crystal	space group	theory	magnetic moment per formula unit [μB]
rhombohedral TlSbP2Se6	R3	vdW-DF-cx	0.00
tetragonal Cu2BeBS4	I-42m	r²SCAN	0.00
orthorhombic copper barium tin sulfide (BaCu2SnS4)	I222	r²SCAN	0.00
hexagonal HfBe2	P6/mmm	GGA-PBEsol	0.00
tetragonal Ba2CuPuO6	I4/m	r²SCAN	0.00
orthorhombic K3Ag2O4	Cmcm	r²SCAN	0.00
orthorhombic RbH2SeI	Pmma	r2SCAN+rVV10	0.00
BaTeS3	R3c	r²SCAN	0.00